Calculated properties

| crystal | space group | system | method | remark | result |
|---|---|---|---|---|---|
| CuLuO3(201) | #62 | - | r2SCAN | - | surface energy γ 1.34 J/m^2 |
| GdAlO3 perovskite | Pnma | O 1s core level, reference: IrO2, in space group 136 | r2SCAN | - | binding energy relative to the valence band maximum 527.96 eV; core-level binding energy shift -2.04 eV; initial-state contribution to the core-level shift -3.97 eV; screening correction to the initial-state core-level shift 1.93 eV |
| Y8SiSe3S3 | #166 | - | r2SCAN | - | bare intraband plasma frequency ħω_p 2.59 eV; smallest principal Drude plasma energy ħω_p 2.13 eV; lowest bulk plasmon energy 16.74 eV; plasmonic quality factor −ε1/ε2 at 633 nm 0.27; solar absorptivity of the opaque material 49 %; T_lum (film thickness 10 nm) 56 % |
| UCeRb2O6 | #225 | - | r2SCAN | - | energy above the ground-state hull 37 meV/atom; atomisation energy per atom 5.87 eV/atom; density 6.49 g/cc; formation energy with SOC -3.095 eV/atom |
| Sc6As2S(110) | #12 | 3.5 Å film | optPBE-vdW | - | work function Φ 3.17 eV |
| Ag6Te2Se | C2/m | electrons | HSE06 with spin–orbit coupling | - | thermopower at 300 K for a doping level of 1e+18 cm⁻³ -177 uV/K; thermopower at 300 K for a doping level of 1e+19 cm⁻³ -82 uV/K; thermopower at 300 K for a doping level of 1e+20 cm⁻³ -24 uV/K |
| TaAs2SbO10 | #42 | at 8 GPa | PBEsol | - | average volume per atom 10.9 Å³/atom |
| Cu3PdLa2Ge4 | #115 | - | r2SCAN | - | copper 3d occupation number per atom 9.7; occupied Cu 3d band center relative to the Fermi level -3.43 eV; germanium 4s occupation number per atom 1.5; occupied Ge 4s band center relative to the Fermi level -8.61 eV; germanium 4p occupation number per atom 3.0; occupied Ge 4p band center relative to the Fermi level -2.99 eV |
| Pb2ZrTiO6 | R3m | interstitial Cr | r2SCAN with HSE06 band edges | further charges may be stable | (+6/+5) thermodynamic transition level above the valence band edge 0.29 eV; (+6/+5) thermodynamic transition level below the conduction band edge 3.60 eV; (+5/+4) thermodynamic transition level above the valence band edge 0.50 eV; (+5/+4) thermodynamic transition level below the conduction band edge 3.39 eV; (+4/+3) thermodynamic transition level above the valence band edge 0.99 eV; (+4/+3) thermodynamic transition level below the conduction band edge 2.90 eV |
| amorphous 50.3TiO2–38HfO2–11.7Nb2O5 (mol%) | - | - | r2SCAN | a learned potential made the glass | low-frequency dielectric constant 24.070 |
| NiGeF6 | R-3 | - | r2SCAN+U | - | magnetic moment per atom 0.00 μ_B/atom |
| La3Ni2O7 | Cmcm | - | r2SCAN+U | - | first-neighbor distance r(Ni–O) 1.94 Å; first-neighbor distance r(La–O) 2.38 Å |
| Au3P11 | #8 | - | r2SCAN | signs depend on the cell's orientation | piezoelectric stress coefficient e11 -0.14 C/m²; piezoelectric stress coefficient e12 0.08 C/m²; piezoelectric stress coefficient e13 0.00 C/m²; piezoelectric stress coefficient e15 0.16 C/m²; piezoelectric stress coefficient e24 -0.01 C/m²; piezoelectric stress coefficient e26 0.00 C/m² |
| Cu6HfSi2 | #123 | - | r2SCAN | - | average volume per atom 12.9 Å³/atom |
| SnLiRbO2 | #12 | - | r2SCAN+rVV10 | - | me* 0.95 m₀ |
| SnFeK2Cl6 | #2 | - | r2SCAN+U+rVV10 | - | magnitude of the Fe spin magnetic moment with spin-orbit coupling 3.58 Bohr magnetons |